Calculated properties

Crystal  Symmetry  Functional  Result
Mg3P2  P-3m1  MACE-MPA-0 (machine-learned potential)  conventional cell volume 97.92 Å³; number of atoms in the cell 5
NaTh  Cmmm  PET-MAD-S 1.6 (machine-learned potential)  volume of the conventional unit cell (Z = 2) 123.2 Å³; volume per atom 30.81 Å³
LuTlPI  R3m  PBE+D3(BJ)  cell volume V (hexagonal axes) 359.7 Å³; number of formula units Z 3; volume per atom 29.98 Å³
MnTaO4  P2_1/c  DFT-r2SCAN  volume of the unit cell 133.0 Å³; number of formula units Z 2; volume per atom 11.08 Å³
RhVS3  R-3  r2SCAN+rVV10  cell volume (hexagonal axes) 500.7 Å³; number of formula units Z 6; volume per atom 16.69 Å³
CaNiAgGe  P4/nmm  DFT-PBEsol  unit-cell volume (8 atoms) 152.8 Å³; volume per atom 19.10 Å³
MgGa2Te2Se2  C2  r2SCAN+rVV10  cell volume 399.1 Å³; number of atoms in the cell 14
InSc2N3  P-3m1  MACE-MPA-0 (machine-learned potential)  volume of the conventional unit cell 72.02 Å³; number of atoms in the cell 6
Tl3AsSe3  R3m  r2SCAN+rVV10  unit cell volume (hexagonal axes, Z = 3) 604.0 Å³; volume per atom 28.76 Å³
In3PAs2  Imm2  DFT-PBEsol  unit-cell volume 327.3 Å³; number of atoms in the cell 12; volume per atom 27.27 Å³
Ag2CdSiS4  I-42m  HISS  volume of the conventional unit cell (Z = 2) 356.2 Å³
PbMnBr2I2  C2/m  HSE06+D3(BJ)  cell volume 395.8 Å³; number of formula units Z 2